Computed values

r2SCAN with HSE06 band edges run on HfAs₂O₇ (P2₁/c), O vacancy, site 4e at 0.46 0.07 0.36 (remark: further charges may be stable) finished: zero phonon line (electron capture at charge +2) = 3.85 eV, relaxation energy (electron capture at charge +2) = 2.70 eV, mean phonon energy (electron capture at charge +2) = 39 meV, classical barrier to nonradiative capture (electron capture at charge +2) = 0.12 eV, emission peak if radiative (electron capture at charge +2) = 1.15 eV, emission width at 300 K (electron capture at charge +2) = 0.96 eV
r2SCAN+rVV10 shifted to the HSE06 gap run on (C₂H₁₀N₂)(C₄H₂O₄) (P-1) finished: refractive index at 589 nm (at 25° from c) = 1.51, refractive index at 589 nm (at 12° from b) = 1.65, refractive index at 589 nm (at 44° from a) = 1.83
HSE06 hybrid DFT run on KRaBiO₄ (potassium radium bismuth oxide) (I4mm) finished: computed band gap = 2.3 eV
r2SCAN meta-GGA run on Ba₂Ru₂P₂N (C2/m) finished: interband ε2 (0.5 eV) = 37, interband ε2 (0.75 eV) = 27, interband ε2 (1 eV) = 21, interband ε2 (1.25 eV) = 19, interband ε2 (1.5 eV) = 15, interband ε2 (2 eV) = 11
r2SCAN meta-GGA run on TaCrB₄ (tantalum chromium boride) (P6/mmm) finished: quadrupole coupling size (Cr) = 11.8 MHz, highest NQR line (Cr) = 5.91 MHz, field gradient Vzz (B) = 0.36 ×10²¹ V/m², field gradient's asymmetry (B) = 0.00, quadrupole coupling size (B) = 0.356 MHz, highest NQR line (B) = 0.178 MHz
r2SCAN meta-GGA run on Ca₂Ni₇InP₃ (calcium nickel indium phosphide) (I-4m2) finished: electrons per atom (filled shells, P 3p) = 4.2, band centre from the Fermi level (filled shells, P 3p) = -4.25 eV
GGA-PBEsol run on Pb₄Sn₃S₆Se (Cm), at 2 GPa finished: longest distance from Sn to its first shell of neighbours = 2.940 Å, change in volume = -3.229 %
r2SCAN+SOC run on Sr2BiSbO6 (C2/m), holes finished: highest power factor over relaxation time (300 K) = 15 ×10¹⁰ W/(m K² s), highest power factor over relaxation time (600 K) = 31 ×10¹⁰ W/(m K² s), highest power factor over relaxation time (900 K) = 42 ×10¹⁰ W/(m K² s)
HSE06 hybrid DFT run on UPt₂Sn intermetallic (P6₃/mmc), +2.4% biaxial strain in the (0001) plane, other dimensions held finished: computed band gap = 0.0 eV [lab value: unstrained UPt2Sn (ZrPt2Al type, P63/mmc): band gap 0 eV (a metal, no gap)]
r2SCAN+rVV10 run on C₁₈H₂₄N₆O₆S₂ (P-1) finished: nearest neighbours (H–N) = 1.01 Å, nearest neighbours (C–H) = 1.08 Å, nearest neighbours (C–N) = 1.33 Å, nearest neighbours (C–C) = 1.37 Å, nearest neighbours (O–S) = 1.46 Å
GGA-PBEsol run on AlZr₄N₃ (aluminum zirconium nitride) (P6₃/mmc) finished: density = 6.47 g/cm³, energy above competing phases = 4 meV/atom, states at Fermi level = 0.23 per eV per atom
r2SCAN meta-GGA run on ZnGaPS (R3m) finished: lattice thermal conductivity along a at 300 K by the Boltzmann equation in r2SCAN = 30.35 W/(m K), lattice thermal conductivity along b at 300 K by the Boltzmann equation in r2SCAN = 30.35 W/(m K), lattice thermal conductivity along c at 300 K by the Boltzmann equation in r2SCAN = 33.02 W/(m K), free path beyond which half of the heat is carried at 300 K by the Boltzmann equation in r2SCAN = 415.2 nm, mean lattice thermal conductivity with one isotope of each element at 300 K by the Boltzmann equation in r2SCAN = 32.67 W/(m K), share of the heat-carrying phonons' scattering that is by four-phonon collisions at 300 K by the Boltzmann equation in r2SCAN = 10.0 %
r2SCAN+rVV10 run on BaAgScSe3 (Cmcm) finished: formation energy = -1.7 eV/atom
r2SCAN with HSE06 band edges run on Mg₂ZnO₃ (magnesium zinc oxide) (Cmc2₁), substitutional Cl on the O site, site 4a at 0 0.33 0.89, in the growth that favours it most finished: formation energy with Fermi level at valence band top (charge +1) = -1.76 eV, formation energy with Fermi level at valence band top (charge 0) = 2.42 eV
OFR2 run on BaY2Se3 (P-3m1) finished: volume = 26 Å³/atom
r2SCAN+SOC run on BaAgScSe₂S (Cmcm) finished: undoped conductivity over relaxation time (a, 600 K) = 3.7e-05 ×10¹⁸ per Ω m s, undoped conductivity over relaxation time (a, 900 K) = 0.0042 ×10¹⁸ per Ω m s, undoped conductivity over relaxation time (b, 600 K) = 1.2e-05 ×10¹⁸ per Ω m s, undoped conductivity over relaxation time (b, 900 K) = 0.0013 ×10¹⁸ per Ω m s, undoped conductivity over relaxation time (c, 600 K) = 1.2e-05 ×10¹⁸ per Ω m s, undoped conductivity over relaxation time (c, 900 K) = 0.0014 ×10¹⁸ per Ω m s
r2SCAN with HSE06 band edges run on double perovskite Sr₂MgMoO₆ (I4/m), H at an interstitial site, in the growth that favours it most (remark: further charges may be stable) finished: formation energy with Fermi level at valence band top (charge +1) = -1.64 eV, formation energy with Fermi level at valence band top (charge 0) = 1.25 eV
r2SCAN+rVV10 run on C₁₆H₂₈N₂NiO₁₀S₄ (P-1) finished: energy above hull = 133 meV/atom, cohesive energy = 4.49 eV/atom, density = 1.75 g/cm³
r2SCAN meta-GGA run on SrPdPt₂Ga₂ intermetallic (P-3m1) finished: resistivity times mean free path along worst axis = 22.2 ×10⁻¹⁶ Ω m²
r2SCAN meta-GGA run on Rh₂O₃ (rhodium oxide) (Pbcn), at 300 K finished: lattice thermal conductivity (a) = 44 W/(m K), lattice thermal conductivity (b) = 52 W/(m K), lattice thermal conductivity (c) = 50 W/(m K)
r2SCAN meta-GGA run on MgZrPt₂Sb₂ (magnesium zirconium platinum antimonide) (I-42d), at 300 K finished: lattice thermal conductivity within one 100 nm grain (a) = 4.3 W/(m K), lattice thermal conductivity within one 100 nm grain (b) = 4.3 W/(m K), lattice thermal conductivity within one 100 nm grain (c) = 4.0 W/(m K)
HSE06 hybrid DFT run on SrCa₂As₂ (strontium calcium arsenide) (P-3m1) finished: computed band gap = 2.2 eV
BEEF-vdW run on A15 V₃Al finished: volume = 14 Å³/atom
r2SCAN+rVV10 run on antifluorite K2ReBr6 (Fm-3m) finished: energy above hull = 0.0 meV/atom, cohesive energy = 3.26 eV/atom, density = 4.52 g/cm³, formation energy with spin-orbit coupling = -1.164 eV/atom [lab value: density 4.4 g/cm³ (J1_1 type, X-ray density), formation enthalpy -1036 kJ/mol, or -1.193 eV/atom (single crystal, 298 K)]
r2SCAN and r2SCAN+rVV10 run on ordered Mg₀.₂Hg₀.₈S (I-4m2) finished: static dielectric constant = 17
r2SCAN meta-GGA run on Ta₃BC₂ (I4/mmm) finished: colour CIELAB (L*) = 67, colour CIELAB (a*) = -4, colour CIELAB (b*) = 2, colour CIELAB (C*) = 4
r2SCAN+U run on CeH₂CP₂O₆ (C2/m) finished: elastic constant (C46) = 5.1 GPa
PET-OMat-S (machine-learned potential) run on Zr₃AlC (zirconium aluminum carbide) (Pm-3m) finished: longitudinal speed of sound in a polycrystal = 6.434 km/s, transverse speed of sound in a polycrystal = 3.668 km/s, elastic Debye temperature = 458.9 K
r2SCAN+rVV10 run on Ag₂HgSiTe₂Se₂ (C2) finished: electron mass (at 12° from the normal to the ab plane) = 0.13 m_e, electron mass (along b) = 0.16 m_e, electron mass (at 12° from a) = 0.18 m_e
r2SCAN meta-GGA run on SrPt₂Al₂ intermetallic (I4/mmm) finished: shear modulus = 34 GPa, Young's modulus = 90 GPa
GGA-PBEsol run on Ba₅Bi₄ intermetallic (Cmce), at 2 GPa finished: volume = 39 Å³/atom
r2SCAN+rVV10 run on InOBr (Pmmn) (remark: without LO-TO splitting) finished: highest zone-center phonon = 631 cm-1